Simulation summary

## α-beryllium oxide
PBE0 results
C33: 502 GPa
C44: 149 GPa
C66: 168 GPa
lab value: C33 494 GPa (bromellite, 298 K), C44 148 GPa (bromellite), C66 167 GPa (hexagonal)

## NbFr2Br4Cl2 (space group I4/mmm, no. 139)
r2SCAN+rVV10 shifted to the HSE06 gap results
static index of refraction (electronic only): 1.91
electronic dielectric constant: 3.63
refractive index at a wavelength of 589 nm: 1.97
birefringence Δn at long wavelengths: 0.008
birefringence value (Δn) at λ = 589 nm: 0.034
photon energy at which the direct absorption coefficient reaches 1 μm⁻¹: 1.77 eV

## RhZn2Ge (space group P63/mmc)
r2SCAN results
intraband plasma frequency: 5.68 eV
rms band velocity at the Fermi level: 10.1 ×10⁵ m/s
electrical resistivity times electron MFP: 15.9 ×10⁻¹⁶ Ω m²
ħω_p,min: 2.63 eV
largest principal plasma frequency: 6.70 eV
ρλ along the most favorable axis: 11.5 ×10⁻¹⁶ Ω m²

## ordered RhZn2Ge0.5Si0.5 (space group P-6m2, no. 187)
r2SCAN results
ε2^inter(3 eV): 13
ε2^inter(5 eV): 11